DFT results

## Al2InSc3N6 (#164)
PBEsol results
static permittivity: 34.7

## Ni2LaBaP2 (#164)
r2SCAN results
permittivity at 633 nm (ε1): 1.0
permittivity at 633 nm (ε2): 9.1

## In2Cs3Cl9 (#167)
r²SCAN+rVV10 results
gap slope with pressure: 11.6 meV/GPa
calculated gap slope with log volume: -0.21 eV
calculated least direct gap slope with log volume: -0.21 eV
hydrostatic bulk modulus: 18.1 GPa

## WTaSi4 (#12), neutral vacant silicon site (next to 5 Si, 2 Ta and 3 W), 36-atom simulation cell
r2SCAN results
mean outward shift of the defect site's first shell of neighbours: -0.013 Å
largest shift of a host atom: 0.112 Å

## ZnMg3Hg2SSe5 (#8)
HSE06 results
calculated band gap: 1.87 eV

## Bi2Sr3BaO (#107)
r²SCAN+rVV10 results
field gradient Vzz (Ba): 4.33 ×10²¹ V/m²
field gradient's asymmetry (Ba): 0.00
quadrupole coupling size (Ba): 24.7 MHz
highest NQR line (Ba): 12.4 MHz
field gradient Vzz (O): 2.26 ×10²¹ V/m²
field gradient's asymmetry (O): 0.00

## ZnCu6Si (#187)
r2SCAN results
energy of formation: -0.07 eV per atom

## K2GeBr4 (#12), +1% biaxial (001) strain at constant perpendicular cell length
PBEsol results
lowest optical phonon at the zone centre (negative if imaginary): -36.62 cm⁻¹
mean electronic relative permittivity: 4.028
long-wavelength refractive index (mean over directions): 2.007

## Zn2BeNi3 (#164)
r2SCAN results
energy of formation: -0.24 eV per atom

## Sr2Nb5O9(001) (P4/mmm) contact on ZnS(110) (F-43m)
r²SCAN+rVV10 with HSE06 band edges results
remark: this method failed a lab check: a barrier's change between two metals on one substrate
electron barrier: 0.03 eV
hole barrier: 3.37 eV

## Mn2Ac2BaO7 (#139)
r²SCAN+U results
states at the Fermi level per eV per atom of its element (Ba 5d): 0.002
states at the Fermi level per eV per atom of its element (Mn 3d): 0.24
states at the Fermi level per eV per atom of its element (Ac 6d): 0.005
states at the Fermi level per eV per atom of its element (Ac 5f): 0.003
states at the Fermi level per eV per atom of its element (O 2p): 0.064

## C16H14CuO6 (P21/c)
r²SCAN+rVV10 shifted to the HSE06 gap results
refractive index at long wavelengths: 1.71
electronic permittivity: 2.92
refractive index at 589 nm: 1.74
birefringence at long wavelengths: 0.152
birefringence at 589 nm: 0.169
Abbe number: 34